DFT results

When Mn$_{2}$Te$_{3}$O$_{8}$ (C2/c) is calculated with r2SCAN+U, the energy separation to the next valence band of the same spin is 0.00 eV.
We ran r2SCAN+U on Zn2CoO4 (P4122) and found that its energy separation to the next valence band of the same spin is 0.00 eV.
We ran r2SCAN+U on phosphosiderite (FePO$_{4}$·2H$_{2}$O) and found that its energy separation to the next valence band of the same spin is 0.00 eV.
We ran DFT (r2SCAN) on Pu4MoO10 (R-3m) and found that its energy separation to the next valence band of the same spin is 0.17 eV.
When Na2NpSbTe4 (P2/m) is calculated with r2SCAN+rVV10, the energy separation to the next valence band of the same spin is 0.19 eV.
We ran r2SCAN+rVV10 on Rb5PdPoO2 (P4/mmm) and found that its energy separation to the next valence band of the same spin is 0.28 eV.
We ran DFT (r2SCAN) on Ag2PbGaF8 (P2/m) and found that its energy separation to the next valence band of the same spin is 0.23 eV.
We ran DFT (r2SCAN) on Ba$_{2}$Cu(PO$_{4}$)$_{2}$ (C2/m) and found that its energy separation to the next valence band of the same spin is 0.32 eV.
When La$_{2}$Cu(SeO$_{3}$)$_{4}$ (P2$_{1}$/c) is calculated with DFT (r2SCAN), the energy separation to the next valence band of the same spin is 0.47 eV.
We ran r2SCAN+U on MgCoF$_{6}$ (R$\bar{3}$) and found that its energy separation to the next valence band of the same spin is 0.01 eV.
We ran DFT (r2SCAN) on RbNaOs2O8 (C2/m) and found that its energy separation to the next valence band of the same spin is 0.00 eV.
We ran r2SCAN+rVV10 on SrInPuCl$_{6}$ (P$\bar{3}$1c) and found that its energy separation to the next valence band of the same spin is 0.00 eV and its energy offset to the valence-band maximum of the other spin channel is 0.77 eV.
We ran r2SCAN+U on monoclinic CoV$_{2}$O$_{6}$ and found that its energy separation to the next valence band of the same spin is 0.07 eV.
We ran DFT (r2SCAN) on CsCuHgF$_{6}$ (Imma) and found that its energy separation to the next valence band of the same spin is 0.46 eV.
We ran r2SCAN+U on CsCo(SO$_{4}$)$_{2}$ (P$\bar{1}$) and found that its energy separation to the next valence band of the same spin is 0.00 eV.
When KPb$_{2}$CrBr$_{8}$ (P2/m) is calculated with r2SCAN+U+rVV10, the energy separation to the next valence band of the same spin is 0.05 eV.
We ran r2SCAN+rVV10 on La$_{7}$RuBr$_{12}$ (R$\bar{3}$) and found that its energy separation to the next valence band of the same spin is 0.14 eV.
When Rb$_{3}$AgNi$_{2}$F$_{9}$ (C2/m) is calculated with r2SCAN+U, the energy separation to the next valence band of the same spin is 0.12 eV.
We ran r2SCAN+U on K$_{3}$FeIn$_{2}$O$_{6}$ (C2/m) and found that its energy separation to the next valence band of the same spin is 0.00 eV.
We ran r2SCAN+U on rhombohedral LaFeO$_{3}$ and found that its energy separation to the next valence band of the same spin is 0.07 eV.
We ran DFT (r2SCAN) on Ca$_{2}$IrO$_{4}$ (Pbca) and found that its energy separation to the next valence band of the same spin is 0.00 eV.
When Ca$_{5}$CuO$_{6}$ (C2/m) is calculated with DFT (r2SCAN), the energy separation to the next valence band of the same spin is 0.43 eV.
When MgFeO(BO3) (Pnma) is calculated with r2SCAN+U, the energy separation to the next valence band of the same spin is 0.00 eV.
We ran DFT (r2SCAN) on Cs$_{4}$LiNp$_{3}$O$_{12}$ (Immm) and found that its energy separation to the next valence band of the same spin is 0.66 eV and its energy offset to the valence-band maximum of the other spin channel is 0.05 eV.